{"formula": "Pt9Sn2Sb", "sg": "P4/mmm", "xc": "r2SCAN", "ΔE_hull [meV atom⁻¹]": 51, "E_coh [eV atom⁻¹]": 5.31, "density of states at the Fermi energy [per eV per atom]": 0.28, "γ_band [mJ/(mol K²)]": 8.0, "ρ_calc [g/cm3]": 17.83, "formation enthalpy with spin-orbit coupling [eV atom⁻¹]": -0.259}